formula; space group; method; remark; magnetic moment [μB/formula unit]
FeCoMn2; Fm-3m; DFT-PBE; another spin order may be lower; 6.96